{"compound": "AgRu7", "space_group": "Fm-3m", "method": "N12", "calculated Eg [eV]": 0.00}
{"compound": "Pt₅V₄Ge₅", "space_group": "I-4", "method": "r²SCAN", "calculated Eg [eV]": 0.62}
{"compound": "TiGe2", "space_group": "P6222", "method": "OFR2", "calculated Eg [eV]": 0.00, "lab value": "TiGe2 (Fddd): band gap = 0 eV (metallic, no gap)"}
{"compound": "CoHfGe₂", "space_group": "P4/nmm", "method": "HSE", "calculated Eg [eV]": 0.00}